Computed values

formula  space group  functional  unit cell volume [Å³]  number of formula units Z
HfSi5N8  I-4  DFT (PBE)  298.7  2